Computed values

* Sr9Ni (R3m): DFT (r2SCAN) unit-cell volume (hexagonal axes) 3047 Å³, number of formula units Z 6
* InB3P4 (R3m): DFT (PBE) unit cell volume (hexagonal axes, Z = 3) 365.0 Å³
* MgCdSeTe (R3m): TM unit-cell volume (hexagonal axes) 361.9 Å³, number of atoms in the cell 12
* aluminium nitride: r2SCAN+SOC cell volume V 41.61 Å³, number of atoms in the cell 4
* alpha-CsCl (Pm-3m): DFT (PBEsol) unit cell volume 67.48 Å³, number of formula units Z 1
* LaY5Ag6 (Cmmm): DFT (r2SCAN) unit cell volume 587.8 Å³, number of atoms in the cell 24
* platinum monoboride (I4/mmm): MS-B86bl volume of the conventional unit cell 109.3 Å³, number of atoms in the cell 8
* TaNbC2 (Imm2): DFT (PBEsol) unit cell volume 90.51 Å³, number of formula units Z 2, volume per atom 11.31 Å³
* In2Al2AsSb3 (Fmm2): DFT (r2SCAN) volume of the conventional unit cell 973.0 Å³, number of atoms in the cell 32
* ZrVMo (P3m1): WC cell volume V 49.70 Å³, number of formula units Z 1
* Zr4AlSi (I422): DFT (r2SCAN) unit cell volume (Z = 2) 242.0 Å³
* gallium orthoniobate (F-43m): DFT (r2SCAN) cell volume (24 atoms) 601.9 Å³, volume per atom 25.08 Å³
* Ba2RuOF6 (Cc): DFT (r2SCAN) volume of the conventional unit cell (Z = 4) 620.4 Å³, volume per atom 15.51 Å³
* Ga2S2ClI (Pmm2): vdW-DF-C09 unit cell volume 141.0 Å³, number of formula units Z 1, volume per atom 23.51 Å³
* Sn5Te6 (R-3m): r2SCAN+rVV10 cell volume (hexagonal axes) 1050 Å³, number of formula units Z 3
* NaHf2V2Ge2O (P4/nmm): DFT (r2SCAN) unit-cell volume 260.0 Å³, number of formula units Z 2
* Sr5CaSn2O2 (I4/mmm): MACE-MPA-0 (machine-learned potential) cell volume V 534.0 Å³, number of formula units Z 2
* TaWRh6 (P4/mmm): DFT (PBE) unit cell volume 117.1 Å³, number of formula units Z 1
* BaCaTi2O6 (P4/mmm): MACE-MPA-0 (machine-learned potential) unit-cell volume 124.2 Å³, number of formula units Z 1
* OsAsSe (P21/c): DFT (r2SCAN) unit cell volume 214.1 Å³, number of atoms in the cell 12, volume per atom 17.84 Å³
* CdIn2PbO6 (R3): r2SCAN+rVV10 volume of the conventional unit cell (hexagonal axes) 395.4 Å³, number of formula units Z 3, volume per atom 13.18 Å³
* CdB2O4 (P63): DFT (r2SCAN) volume of the unit cell 489.4 Å³, number of formula units Z 8, volume per atom 8.740 Å³
* Y6OsI10 (P-1): r2SCAN+rVV10 unit cell volume (17 atoms) 627.5 Å³
* vacancy-ordered double perovskite potassium bromoplatinate: DFT (PBEsol) unit cell volume (36 atoms) 1072 Å³
* Fe3Al2Si4 (Cmcm): hybrid DFT (HSE06) unit-cell volume (36 atoms) 432.0 Å³
* Na2Cd2CTe (Pmm2): DFT (LDA) unit cell volume 139.8 Å³, number of formula units Z 1
* Pb3SeTe2 (Pmmn): DFT (PBEsol) cell volume (12 atoms) 378.7 Å³, volume per atom 31.56 Å³
* TaIr7 (Fm-3m): DFT (r2SCAN) unit cell volume 465.0 Å³, number of formula units Z 4
* Ga2B2AsP3 (Pm): DFT (LDA) unit cell volume (Z = 1) 125.4 Å³
* scandium orthotantalate (P-4m2): DFT (LDA) unit cell volume (Z = 1) 60.87 Å³
* Fe6SnGe (P4/mmm): PET-OMat-S (machine-learned potential) unit-cell volume (8 atoms) 102.8 Å³
* Zn30OTe23S6 (P1): HSEsol unit cell volume (60 atoms) 1517 Å³